Computed values

InCuTiCl<sub>6</sub> in #149, (0001)-plane biaxial strain: +1.5%, cell clamped out of plane; r2SCAN; strain energy per atom: 1.598 meV per atom; avg. in-plane stress (+ = tension): 0.875 GPa
ZnS in #156, +2% biaxial strain parallel to (10-10); PBEsol; strain energy per atom: 6.502 meV per atom; avg. in-plane stress (+ = tension): 2.661 GPa
GeSi5 in P-3m1, +1% uniaxial strain along [0001]; PBEsol; strain energy per atom: 1.083 meV per atom; uniaxial stress (tension positive): 1.698 GPa
β-ZrMo<sub>2</sub>O<sub>8</sub>, -1.6% [010] uniaxial strain; PBEsol; strain energy per atom: 0.554 meV per atom; uniaxial stress (tension positive): -0.862 GPa
Li<sub>2</sub>CdSnS<sub>4</sub> in #121, (001)-plane biaxial strain: +3%, cell clamped out of plane; r2SCAN; strain energy per atom: 12.09 meV per atom; avg. in-plane stress (+ = tension): 2.671 GPa
Sn<sub>3</sub>Si<sub>5</sub>GeC<sub>3</sub> in #8, +3% biaxial strain parallel to (001); vdW-DF2; strain energy per atom: 19.75 meV per atom; avg. in-plane stress (+ = tension): 5.054 GPa
ordered AlP<sub>0.5</sub>Sb<sub>0.5</sub> in #115, (110)-plane biaxial strain: +2%, cell clamped out of plane; r2SCAN; strain energy per atom: 9.388 meV per atom; avg. in-plane stress (+ = tension): 2.928 GPa
MnN in #139, +1% biaxial strain parallel to (001); PET-OMat-S (machine-learned potential); strain energy per atom: 1.746 meV per atom; avg. in-plane stress (+ = tension): 2.645 GPa
ordered Si<sub>0.5</sub>Ge<sub>1.5</sub>N<sub>2</sub>O in #1, (001)-plane biaxial strain: +4.5%, cell clamped out of plane; r2SCAN (remark: doubtful: two programs disagree under PBEsol); strain energy per atom: 44.51 meV per atom
ordered Cd<sub>0.25</sub>Hg<sub>0.25</sub>Zn<sub>0.5</sub>S in #111, [110], [001] shear strain component = +5.4%; Stillinger-Weber (force field); strain energy per atom: 5.836 meV per atom; shearing stress (τ): 1.657 GPa
ordered Si<sub>0.2</sub>Ge<sub>0.8</sub> in #166, (11-20)-plane biaxial strain: +2%, cell clamped out of plane; r2SCAN; strain energy per atom: 9.344 meV per atom; avg. in-plane stress (+ = tension): 3.655 GPa
ordered Hf<sub>0.25</sub>Zr<sub>0.5</sub>Ti<sub>0.25</sub>O<sub>2</sub> in #21, -3% biaxial strain parallel to (010); MACE-MPA-0 (machine-learned potential); strain energy per atom: 19.17 meV per atom; avg. in-plane stress (+ = tension): -7.418 GPa
Cu<sub>4</sub>Al in #198, +3% biaxial strain parallel to (001); EAM (force field); strain energy per atom: 10.19 meV per atom; avg. in-plane stress (+ = tension): 4.303 GPa
GaAl<sub>4</sub>N<sub>2</sub>P<sub>3</sub> in #119, -2.4% biaxial strain parallel to (001); PET-OMat-S (machine-learned potential); strain energy per atom: 8.656 meV per atom; avg. in-plane stress (+ = tension): -3.745 GPa
Ga<sub>2</sub>O<sub>3</sub> in #60, (010)-plane biaxial strain: +1%, cell clamped out of plane; r2SCAN; strain energy per atom: 3.082 meV per atom; avg. in-plane stress (+ = tension): 5.125 GPa
BaPdS2 in Cmcm, -3% biaxial strain in the (001) plane; SevenNet-0 (machine-learned potential); strain energy per atom: 11.88 meV per atom; avg. in-plane stress (+ = tension): -2.625 GPa